1. tetragonal CrMo7 [P4/mmm, #123]: DFT-LDA D(E) averaged from about 0.2 eV below to about 0.2 eV above E_F 0.647 states/eV per atom
2. CrGeO3 [Pmma], spins ferromagnetic: MS-PBEl D(E) averaged from about 0.2 eV below to about 0.2 eV above E_F 0.236 states/eV per atom, degree of spin polarisation around E_F 68.49 %, largest atomic spin magnetic moment 3.583 Bohr magnetons
3. monoclinic NbNiPt [C2/c, #15], +3% equibiaxial strain in (001): DFT-LDA D(E) averaged from about 0.2 eV below to about 0.2 eV above E_F 0.725 states/eV per atom
4. TaPt2Se3Te3 [P3m1], on the lattice of VPt2Se3Te3: DFT-LDA D(E) averaged from about 0.2 eV below to about 0.2 eV above E_F 0.468 states/eV per atom
5. tetragonal Mo5Ti3 [P4/mmm, #123], -1.2% equibiaxial strain in (110): r2SCAN meta-GGA D(E) averaged from about 0.2 eV below to about 0.2 eV above E_F 1.034 states/eV per atom, strain-induced change in total energy 3.268 meV per atom, average in-plane stress (σ_xx + σ_yy)/2 (tensile > 0) -2.847 GPa
6. tetragonal AgMgRuZr [P4mm, #99]: rSCAN D(E) averaged from about 0.2 eV below to about 0.2 eV above E_F 0.504 states/eV per atom, Fermi-surface average of v_F 4.410 10⁵ m/s
7. Nb5Al3 [Cmmm], on the lattice of Nb5In3: HSE06 hybrid DFT D(E) averaged from about 0.2 eV below to about 0.2 eV above E_F 0.542 states/eV per atom
8. cubic titanium trialuminide (111) surface, 4.6 Å slab: MS-PBEl D(E) averaged from about 0.2 eV below to about 0.2 eV above E_F 0.556 states/eV per atom
9. trigonal As2CaCu2Sr [P-3m1, #164]: GGA-PBEsol D(E) averaged from about 0.2 eV below to about 0.2 eV above E_F 0.125 states/eV per atom, Voigt–Reuss–Hill shear modulus 46.59 GPa, Young's modulus E in the Hill approximation 113.8 GPa, elastic tensor component C11 166.3 GPa, elastic tensor component C12 44.09 GPa, elastic tensor component C13 34.91 GPa
10. tetragonal GeO2Pt [P4/nmm, #129]: r2SCAN+rVV10 D(E) averaged from about 0.2 eV below to about 0.2 eV above E_F 0.631 states/eV per atom
11. Ta2WCu [Fm-3m]: vdW-DF-cx D(E) averaged from about 0.2 eV below to about 0.2 eV above E_F 0.844 states/eV per atom, Fermi-surface average of v_F 3.480 10⁵ m/s
12. cubic MoTa2W [Fm-3m, #225]: OFR2 D(E) averaged from about 0.2 eV below to about 0.2 eV above E_F 0.710 states/eV per atom, Fermi-surface average of v_F 6.812 10⁵ m/s
13. BaRh3Cd2 [P6/mmm]: r2SCAN-L D(E) averaged from about 0.2 eV below to about 0.2 eV above E_F 1.160 states/eV per atom
14. B2 cobalt aluminide, sheared by +2.4% between the [110] and [001] axes: rSCAN D(E) averaged from about 0.2 eV below to about 0.2 eV above E_F 0.406 states/eV per atom, Fermi-surface average of v_F 3.108 10⁵ m/s, strain-induced change in total energy 3.746 meV per atom, shear stress 3.825 GPa
15. Sn2Se3 [R-3m], on the lattice of Sn2Te3: rVV10 (remark: doubtful) D(E) averaged from about 0.2 eV below to about 0.2 eV above E_F 0.259 states/eV per atom
16. cubic CSn7 [P-43m, #215], sheared by +1.5% between the [001] and [110] axes: GGA-PBEsol D(E) averaged from about 0.2 eV below to about 0.2 eV above E_F 0.368 states/eV per atom, strain-induced change in total energy 0.392 meV per atom, shear stress 0.300 GPa
17. rhombohedral Ga4NiRu2Y [R-3m, #166], lattice parameters set to YCo2NiGa4 values: GGA-PBEsol D(E) averaged from about 0.2 eV below to about 0.2 eV above E_F 0.469 states/eV per atom, Voigt–Reuss–Hill shear modulus 65.69 GPa, Young's modulus E in the Hill approximation 175.2 GPa, elastic tensor component C11 328.2 GPa, elastic tensor component C12 153.5 GPa, elastic tensor component C13 132.4 GPa
18. tetragonal AuIn2Sc3 [P4/mmm, #123]: HSEsol D(E) averaged from about 0.2 eV below to about 0.2 eV above E_F 0.582 states/eV per atom
19. rock salt zirconium carbide [Fm-3m, #225], -3% equibiaxial strain in (110): MS2 D(E) averaged from about 0.2 eV below to about 0.2 eV above E_F 0.138 states/eV per atom, strain-induced change in total energy 40.63 meV per atom, average in-plane stress (σ_xx + σ_yy)/2 (tensile > 0) -17.21 GPa
20. trigonal S5SnTeV2 [P3m1, #156], lattice parameters set to SnMo2S5Te values: rMS-RPBEl D(E) averaged from about 0.2 eV below to about 0.2 eV above E_F 0.121 states/eV per atom, degree of spin polarisation around E_F 57.50 %, largest atomic spin magnetic moment 1.197 Bohr magnetons